{"formula": "YNi₂Si", "sg": "#62", "xc": "GGA-PBEsol", "unit cell volume [Å³]": 236.2, "number of atoms in the cell": 16}